Crystal & Symmetry & Method & Result \\
\hline
ZnCdO2 & P4/mmm & DFT (PBE) & cell volume (4 atoms) 48.16 Å³; volume per atom 12.04 Å³ \\
Nb$_3$IrSi$_4$ & Pm, monoclinic & PET-OMat-S (machine-learned potential) & volume of the unit cell (8 atoms) 121.6 Å³ \\